Mn3N (#182)
functional: PBEsol+DMFT
electronic heat capacity coefficient γ: 42.36 mJ/(mol K²)

CoCr3 (#223), lattice parameters set to Cr3Pd values
functional: PBEsol+DMFT
electronic heat capacity coefficient γ: 35.712 mJ/(mol K²)

AuCo2Y6 (#71)
functional: DFT (r2SCAN)
energy above hull: 40 meV/atom
cohesive energy: 4.43 eV/atom
states at Fermi level: 0.72 per eV per atom
unenhanced Sommerfeld coefficient: 15.30 mJ/(mol K²)
density: 6.35 g/cm³
formation energy with spin-orbit coupling: -0.258 eV/atom

Sr2PtIn6 (P-3m1)
functional: DFT (r2SCAN)
energy above hull: 90 meV/atom
cohesive energy: 3.16 eV/atom
states at Fermi level: 0.46 per eV per atom
unenhanced Sommerfeld coefficient: 9.81 mJ/(mol K²)
density: 7.46 g/cm³
formation energy with spin-orbit coupling: -0.525 eV/atom

InWZr2 (#123)
functional: DFT (r2SCAN)
energy above hull: 112 meV/atom
cohesive energy: 5.62 eV/atom
states at Fermi level: 0.53 per eV per atom
unenhanced Sommerfeld coefficient: 4.96 mJ/(mol K²)
density: 9.74 g/cm³
formation energy with spin-orbit coupling: -0.171 eV/atom

MgSn (C2/m)
functional: DFT (r2SCAN)
energy above hull: 120 meV/atom
cohesive energy: 2.56 eV/atom
states at Fermi level: 0.37 per eV per atom
unenhanced Sommerfeld coefficient: 1.72 mJ/(mol K²)
density: 4.97 g/cm³
formation energy with spin-orbit coupling: -0.075 eV/atom

BiCr3B4O12 (#155)
functional: r2SCAN+U
isochoric heat capacity (50 K): 32 J/(mol K)
isochoric heat capacity (100 K): 104 J/(mol K)
isochoric heat capacity (200 K): 228 J/(mol K)
isochoric heat capacity (298 K): 308 J/(mol K)
isochoric heat capacity (600 K): 420 J/(mol K)
isochoric heat capacity (1000 K): 466 J/(mol K)

Ag8Au2Ga (C2/m)
functional: DFT (r2SCAN)
energy above hull: 35 meV/atom
cohesive energy: 3.00 eV/atom
states at Fermi level: 0.27 per eV per atom
unenhanced Sommerfeld coefficient: 7.0 mJ/(mol K²)
density: 11.65 g/cm³
formation energy with spin-orbit coupling: -0.029 eV/atom

TiAl3 (Pmmm)
functional: DFT (r2SCAN)
lowest optical phonon at the zone centre (negative if imaginary): 98.29 cm⁻¹
mean linear thermal expansion coefficient at 300 K: 11.24 10⁻⁶/K
mean Grüneisen parameter at 300 K: 1.547
heat capacity at constant pressure at 300 K: 91.44 J/(mol K)
entropy at 298.15 K: 95.68 J/(mol K)
measured: TiAl3 (I4/mmm): linear thermal expansion coefficient = 13.5 10⁻⁶/K; TiAl3 (γ, I4/mmm): standard entropy = 94.6 J/(mol K) (298 K); TiAl3 (I4/mmm): heat capacity = 98.38 J/(mol K) (298 K)

Fe3Nb (#221)
functional: PBEsol+DMFT
electronic heat capacity coefficient γ: 36.708 mJ/(mol K²)

IrSc2Ge2 (#127)
functional: DFT (r2SCAN)
energy above hull: 9 meV/atom
cohesive energy: 5.56 eV/atom
states at Fermi level: 0.53 per eV per atom
unenhanced Sommerfeld coefficient: 6.25 mJ/(mol K²)
density: 8.20 g/cm³
formation energy with spin-orbit coupling: -0.963 eV/atom

Pd3CoSe8 (#12)
functional: r2SCAN+rVV10
energy above hull: 4 meV/atom
cohesive energy: 3.66 eV/atom
states at Fermi level: 0.25 per eV per atom
unenhanced Sommerfeld coefficient: 7.2 mJ/(mol K²)
density: 7.20 g/cm³

ThCr2Si2-type Co2SmP2, uniaxially strained by -1.6% along [001]
functional: PBEsol+DMFT
electronic heat capacity coefficient γ: 33.075 mJ/(mol K²)

W4ZrY (#216)
functional: DFT (r2SCAN)
energy above hull: 127 meV/atom
cohesive energy: 6.89 eV/atom
states at Fermi level: 0.72 per eV per atom
unenhanced Sommerfeld coefficient: 10.20 mJ/(mol K²)
density: 13.22 g/cm³
formation energy with spin-orbit coupling: 0.071 eV/atom

Au3Ni (#123)
functional: PBEsol+DMFT
electronic heat capacity coefficient γ: 7.516 mJ/(mol K²)

SnGa2Te (#122)
functional: r2SCAN+rVV10, harmonic
top of the phonon spectrum by r2SCAN: 247 cm⁻¹
vibrational entropy at 298 K by r2SCAN: 161.6 J/(mol K)
most imaginary phonon (negative, or 0 if there is none) by r2SCAN: 0 cm⁻¹
root-mean-square displacement of Te along one axis at 0 K by r2SCAN: 0.04 Å
mean frequency of Te's vibrations by r2SCAN: 108 cm⁻¹
mean force constant of Te by r2SCAN: 104 N/m

C5H12ClNO2 (P21)
functional: r2SCAN+rVV10
vibrational entropy (50 K): 29 J/(mol K)
vibrational entropy (100 K): 78 J/(mol K)
vibrational entropy (200 K): 158 J/(mol K)
vibrational entropy (298 K): 225 J/(mol K)
vibrational entropy (600 K): 393 J/(mol K)
vibrational entropy (1000 K): 569 J/(mol K)

Mg(HSeO3)2 (P21/c)
functional: DFT (r2SCAN)
vibrational entropy (50 K): 18 J/(mol K)
vibrational entropy (100 K): 56 J/(mol K)
vibrational entropy (200 K): 131 J/(mol K)
vibrational entropy (298 K): 194 J/(mol K)
vibrational entropy (600 K): 336 J/(mol K)
vibrational entropy (1000 K): 458 J/(mol K)

Mo14NbHf (#65)
functional: DFT (r2SCAN)
energy above hull: 17 meV/atom
cohesive energy: 5.77 eV/atom
states at Fermi level: 0.50 per eV per atom
unenhanced Sommerfeld coefficient: 19.0 mJ/(mol K²)
density: 10.44 g/cm³
formation energy with spin-orbit coupling: -0.040 eV/atom

ZnFe (#221)
functional: PBEsol+DMFT
electronic heat capacity coefficient γ: 65.66 mJ/(mol K²)

sodium hexafluorohafnate (Na2HfF6) (#189)
functional: r2SCAN, harmonic
ratio of the lowest phonon gap's upper edge to its lower (1 if there is no gap) by r2SCAN: 1
zero-point energy by r2SCAN: 51.0 meV per atom
vibrational entropy at 298 K by r2SCAN: 213.3 J/(mol K)
harmonic heat capacity per volume at 298 K by r2SCAN: 3.17 MJ/(m³·K)

CuCaSrO3 (#12)
functional: DFT (r2SCAN)
vibrational entropy (50 K): 6.0 J/(mol K)
vibrational entropy (100 K): 30.6 J/(mol K)
vibrational entropy (200 K): 88.2 J/(mol K)
vibrational entropy (298 K): 134.4 J/(mol K)
vibrational entropy (600 K): 229.8 J/(mol K)
vibrational entropy (1000 K): 304.2 J/(mol K)

a-Ca0.68Zr0.2B0.07Mg0.05
functional: DFT (r2SCAN)
remark: a learned potential made the glass; the alloy has partly unmixed
states at Fermi level: 1.1 per eV per atom
bare Sommerfeld coefficient: 3.0 ×10⁻⁴ k_B/K per atom

Au2MgBa6 (#71)
functional: DFT (r2SCAN)
energy above hull: 22 meV/atom
cohesive energy: 2.69 eV/atom
states at Fermi level: 0.72 per eV per atom
unenhanced Sommerfeld coefficient: 15.21 mJ/(mol K²)
density: 5.20 g/cm³
formation energy with spin-orbit coupling: -0.380 eV/atom